Within r2SCAN+D3(BJ), monoclinic C₄H₁₀N₂S₄ [No. 14] is found to have a d_min(H–first shell) of 1.022 Å and a distance from H to its farthest first-shell neighbor of 1.086 Å.